Calculated properties

Cs4Zr5O12 [R-3m, rhombohedral] by r2SCAN+rVV10 -> unit-cell volume (hexagonal axes) 1084 Å³, number of atoms in the cell 63
La2InCu [Fm-3m, cubic] by DFT-PBEsol -> volume of the conventional unit cell (Z = 4) 430.1 Å³, volume per atom 26.88 Å³
ZnGaGeP3 [Cm, monoclinic] by DFT-HSE06 -> conventional cell volume (12 atoms) 243.0 Å³
Al4CO4 [I-4, tetragonal] by DFT-r2SCAN -> unit cell volume (Z = 2) 210.1 Å³
Ti3Mo3Al2 [Pmm2] by DFT-PBEsol -> cell volume (Z = 1) 122.7 Å³
Mn2Pt5Ga [Pbam, orthorhombic] by DFT-r2SCAN -> cell volume V (16 atoms) 237.6 Å³, volume per atom 14.85 Å³
α-SnO by rVV10 -> cell volume V 74.86 Å³, number of atoms in the cell 4
NpCuGe [P6_3/mmc, hexagonal] by DFT-r2SCAN -> unit-cell volume 120.1 Å³, number of formula units Z 2, volume per atom 20.02 Å³